crystal, space group, functional, remark, result
KSbO3, R-3, DFT-HSE06, -, calculated band gap 4.64 eV
β-VTeO4, -, r2SCAN+U, the magnetic order is undecided, maximum local moment m_max 0.70 μ_B; magnetisation μ0M 0.14 T; ferromagnetic stabilization energy relative to the lowest competing magnetic order 0.0 meV per magnetic atom